{"formula": "Ag2 O4 Si1 Zn1", "sg": "Pc", "xc": "r2SCAN", "unit cell volume [Å³]": 208.2, "number of formula units Z": 2}
{"formula": "Ca1 O5 Te1 Zn1", "sg": "C2/c", "xc": "SevenNet-0 (machine-learned potential)", "unit cell volume (32 atoms) [Å³]": 435.2}
{"formula": "Ga1 P1 S2 Se2", "sg": "C2", "xc": "PET-OMat-S+D3(BJ) (machine-learned potential)", "unit cell volume [Å³]": 281.4, "number of formula units Z": 2, "volume per atom [Å³]": 23.45}
{"formula": "Au2 Ni1 Sc3", "sg": "P4/mmm", "xc": "optB88-vdW", "unit cell volume (Z = 1) [Å³]": 109.5}
{"formula": "C1 N4 Nb3 V2", "sg": "Amm2", "xc": "PET-MAD-S 1.6 (machine-learned potential)", "unit cell volume [Å³]": 202.5, "number of formula units Z": 2, "volume per atom [Å³]": 10.12}
{"formula": "N3 Ta2", "sg": "Cmcm", "xc": "r2SCAN", "unit cell volume [Å³]": 486.8, "number of formula units Z": 8, "volume per atom [Å³]": 12.17}
{"formula": "Ga1 Si1 Sn1 Sr2", "sg": "Pm", "xc": "r2SCAN+SOC", "unit cell volume (Z = 1) [Å³]": 138.9, "volume per atom [Å³]": 27.77}
{"formula": "In1 N3 Sc1 Y1", "sg": "C2/m", "xc": "PBEsol", "unit cell volume [Å³]": 305.4, "number of formula units Z": 4}